HfTiCSe (space group #164) / DFT (r2SCAN) / energy above hull: 13 meV/atom / cohesive energy: 6.55 eV/atom / states at Fermi level: 0.17 per eV per atom / unenhanced Sommerfeld coefficient: 1.64 mJ/(mol K²) / density: 8.97 g/cm³ / formation energy with spin-orbit coupling: -1.250 eV/atom